Calculated properties

YMnCuP2 [I-4m2] was studied in r²SCAN (remark: not the ground state; doubtful: it relaxed to a cell whose proportions differ from the given one's by over 8%), where its cell volume equals 161.7 Å³ and its number of formula units Z equals 2. In3SnZn2 [P4/mmm] was studied in SOGGA, where its cell volume (Z = 1) equals 129.3 Å³. Within rVV10, HfSe3 (hafnium triselenide) [P21/m] is found to have a cell volume (Z = 2) of 195.4 Å³. CNNbTi [R3m] was studied in GGA-PBE, where its cell volume (hexagonal axes, Z = 3) equals 125.7 Å³. Within r²SCAN, Cu2MgS4Ti [Pmn21] is found to have a cell volume of 314.2 Å³ and a number of atoms in the cell of 16. Within r²SCAN, MnNaS4Ti [P2/m] is found to have a cell volume of 145.5 Å³ and a number of formula units Z of 1. Within LDA, Al2Si2O7 [Fd-3m] is found to have a cell volume (Z = 8) of 722.8 Å³. Within HSE, BaSe6Ta2 [C2/m] is found to have a cell volume (Z = 2) of 554.9 Å³ and a volume per atom of 30.82 Å³. Al5CoNiTi [I4mm] was studied in HSE12s, where its cell volume equals 214.6 Å³ and its number of atoms in the cell equals 16. Within r²SCAN+D3(BJ), C4Cl6 [C2/m] is found to have a cell volume (20 atoms) of 509.8 Å³ and a volume per atom of 25.49 Å³. CsCuPuS3 [Cmcm] was studied in r²SCAN+rVV10, where its cell volume (Z = 4) equals 619.7 Å³ and its volume per atom equals 25.82 Å³. ScAlO3 (scandium orthoaluminate) [R32] was studied in GGA-PBE, where its cell volume (hexagonal axes, 30 atoms) equals 309.5 Å³. GeLaPd3 [I4mm] was studied in r²SCAN, where its cell volume (Z = 2) equals 192.6 Å³. Within r²SCAN, LaPtSi [I41md] is found to have a cell volume of 266.6 Å³ and a number of formula units Z of 4. Cd2MgSSe2 [Imm2] was studied in GGA-PBEsol, where its cell volume (Z = 2) equals 314.4 Å³ and its volume per atom equals 26.20 Å³. Within GGA-PBEsol, wurtzite magnesium telluride is found to have a cell volume of 133.6 Å³ and a number of formula units Z of 2.